Simulation summary

Calculations on Fe7Sn (I4/mmm) with PET-OMat-S (machine-learned potential) (remark: without LO-TO splitting) yield a top zone-centre optical mode of 275 1/cm. Calculations on tetragonal PtAc2RaO5 (P4/mbm) with r2SCAN meta-GGA yield a formation energy relative to the convex hull of 0.0 meV per atom, a cohesive energy per atom of 5.98 eV per atom, a crystallographic density D_x of 10.25 g/cm³ and a SOC-corrected formation energy of -2.816 eV per atom. With r2SCAN with spin–orbit coupling, we obtain for holes in Tl3VSe4 (I-43m) a thermopower S with 1e+18 carriers/cm³ at 300 K of 717 μV K⁻¹, a thermopower S with 1e+19 carriers/cm³ at 300 K of 519 μV K⁻¹, a thermopower S with 1e+20 carriers/cm³ at 300 K of 322 μV K⁻¹ and a thermopower S with 1e+21 carriers/cm³ at 300 K of 133 μV K⁻¹. Calculations on monoclinic Ru2La2Ca3 (C2/m) with r2SCAN meta-GGA yield a ρλ along the worst axis of 45.1 ×10⁻¹⁶ Ω m². With DFT (PBEsol), we obtain for tetragonal ordered Rb2Se0.5Te0.5 (P4/mmm) (lattice parameters set to K4SeTe values) a calculated minimum vertical band gap of 2.010 eV. With r2SCAN meta-GGA, we obtain for hexagonal Rh6LaGeSi3 (P-6m2) an elastic stiffness C11 of 319 GPa, an elastic stiffness C12 of 130 GPa, an elastic stiffness C13 of 161 GPa, an elastic stiffness C33 of 295 GPa and an elastic stiffness C44 of 97.6 GPa. Calculations on CuCrSnS4 (Imma) with r2SCAN with spin–orbit coupling yield a MCA constant of 0.044 MJ/m³ and an E_MCA of 0.036 meV per magnetic atom. With MACE-MPA-0 (machine-learned potential), we obtain for Ir8CuAg (P4/m) a single-crystal elastic constant C44 of 157.2 GPa, a Poisson's ratio (Voigt–Reuss–Hill average) of 0.316, an isotropic aggregate V_P of 5.009 km/s, a polycrystalline transverse sound velocity of 2.597 km/s and a Debye temperature derived from elastic moduli of 356.4 K. With r2SCAN meta-GGA, we obtain for hexagonal InZr4C2As (P-6m2) a ρλ along the worst axis of 67.6 ×10⁻¹⁶ Ω m². Calculations on C3H4BN2Cl3 (P-1) with r2SCAN+rVV10 yield an elastic stiffness C44 of 4.2 GPa, an elastic stiffness C55 of 7.0 GPa, an elastic stiffness C66 of 12.8 GPa, an elastic stiffness C14 of -0.2 GPa, an elastic stiffness C15 of 5.1 GPa and an elastic stiffness C16 of 1.4 GPa. Calculations on tetragonal Ga2In5P7 (I-4m2) (lattice parameters set to In5Ga2As7 values) with HSE06 hybrid DFT yield a calculated minimum vertical band gap of 0.869 eV. Calculations on Ba2InO (Cmcm) with r2SCAN+rVV10 yield an average interband contribution to Im(ε) in the 800–2500 nm range of 11. With r2SCAN meta-GGA, we obtain for TaAl28 (I-43m) a shortest Al–Al distance of 2.57 Å and a nearest-neighbour Ta–Al distance of 2.89 Å. Experiment gives Tl3VS4 (I-43m) a = 7.497 Å (cubic). Calculations on cubic Tl3VS4 (thallium vanadium sulfide) (I-43m) with rVV10 yield a unit-cell parameter a of 7.610 Å. With r2SCAN meta-GGA, we obtain for cubic InAu2U (Fm-3m) a modulus of elasticity in shear of 23.7 GPa, a Young's modulus of 65.9 GPa, a Poisson's ratio of 0.39, a crystallographic density D_x of 14.1 g/cm³, a K of 102 GPa and a universal anisotropy of 0.10. Calculations on Si on B's site in Ba7Zr(BO3)6 (R-3) (in the growth that favours it most) with r2SCAN with HSE06 band edges (remark: further charges may be stable) yield an energy of defect formation with the Fermi level at the gap centre of 0.24 eV. With HSE06 with spin–orbit coupling, we obtain for CdZn4Te4Se (Imm2) an intrinsic σ/τ at 900 K of 5.4e-05 ×10¹⁸ per Ω m s. Calculations on rhombohedral ScH2Br (R-3m) with r2SCAN+rVV10 yield a Sc phonon band center of 232 1/cm, a H phonon band center of 1021 1/cm and a Br phonon band center of 136 1/cm. Calculations on tetragonal V3Ti (P4/nmm) with r2SCAN meta-GGA yield a bulk modulus K of 123 GPa. With r2SCAN with spin–orbit coupling, we obtain for LiTlF4 (I41/a) a spin splitting of the valence band of 0.00 meV, a valence-band linear Rashba/Dresselhaus spin-splitting coefficient of 0.00 eV Å, a CB spin splitting of 0.00 meV and a conduction-band spin-splitting constant α of 0.00 eV Å. Calculations on orthorhombic AgCs3F4 (Immm) with DFT (PBEsol) yield an average ε_∞ of 2.669 and a long-wavelength index of refraction (isotropic average) of 1.634. Calculations on monoclinic CoNiAgF6 (C2/c) with r2SCAN+U yield a B/G of 3.18, a speed of longitudinal sound waves of 4.07 km/s, a sound velocity v_T (shear mode) of 1.92 km/s, an average speed of sound of 2.16 km/s, a Debye temperature θ_D of 271 K and a glass limit of κ_lat of 0.79 W/m·K. With rev-vdW-DF2, we obtain for tetragonal Bi3Y4Te (I4/mmm) a cell volume per atom of 30.5 Å^3/atom. With r2SCAN+U, we obtain for SrZnFe(PO4)2 (P-1) an elastic stiffness C11 of 159 GPa, an elastic stiffness C12 of 70.4 GPa, an elastic stiffness C13 of 67.0 GPa, an elastic stiffness C22 of 112 GPa, an elastic stiffness C23 of 64.9 GPa and an elastic stiffness C33 of 148 GPa. With r2SCAN with HSE06 band edges, we obtain for an Al atom occupying a Be lattice site in tetragonal BeAg2SiSe4 (I-4) (growth conditions giving the lowest defect formation energy) an energy of defect formation with the Fermi level at the gap centre of 0.57 eV. Calculations on tetragonal BiIn2Pd9 (P4/mmm) with r2SCAN meta-GGA yield a reflectivity at 450 nm of 63 %, a reflectivity at 550 nm of 65 %, a reflectivity at 633 nm of 66 % and a reflectivity at 650 nm of 66 %. Calculations on CoInSn (Pnma) with PBEsol+DMFT at 600 K with a fixed double counting, paramagnetic yield a band gap of the paramagnetic state from DMFT of 0.0 eV, a DMFT mass enhancement of 1.39, a γ_DMFT per f.u. of 7.9 mJ/(mol K²), a largest equal-time local moment along one axis in DMFT of 1.39 μ_B and a largest PM-state long-lived site magnetic moment along one axis calculated with DMFT of 0.22 μ_B. When SnO2 (P42/mnm) is measured, the formation enthalpy is -579 kJ/mol, or -2 eV/atom (298 K). When SnO2 (cassiterite, P42/mnm) is measured, the density is 7 g/cm³ (synthetic). When SnO2 (rutile, P42/mnm) is measured, the cohesive energy is 330 kcal/mol. With r2SCAN meta-GGA, we obtain for alpha-PbO2-type tin(IV) oxide a formation energy relative to the convex hull of 17 meV per atom, a cohesive energy per atom of 4.83 eV per atom, a crystallographic density D_x of 7.03 g/cm³ and a SOC-corrected formation energy of -1.844 eV per atom. With r2SCAN meta-GGA, we obtain for rhombohedral Sc8PSe3S3 (R-3m) a plasma frequency of 2.59 eV, a root-mean-square Fermi velocity of 3.28 ×10⁵ m/s, a ρλ of 27.3 ×10⁻¹⁶ Ω m², a smallest intraband plasma frequency of 1.94 eV, a max. plasma freq. of 2.86 eV and a ρ_0λ along the best axis of 22.4 ×10⁻¹⁶ Ω m². Calculations on tetragonal ScY3Mg2 (P4/mmm) with r2SCAN+SOC yield a calculated bandgap of 0.00 eV. With r2SCAN+rVV10, we obtain for monoclinic Pr2Br5 (P2_1/m) an elastic stiffness C11 of 39.3 GPa, an elastic stiffness C12 of 21.3 GPa, an elastic stiffness C13 of 19.3 GPa, an elastic stiffness C22 of 59.1 GPa, an elastic stiffness C23 of 23.9 GPa and an elastic stiffness C33 of 50.6 GPa. Calculations on tetragonal ordered Sr0.5Ca0.5MoO4 (I-4) with HSE06 hybrid DFT yield a calculated bandgap of 5.06 eV.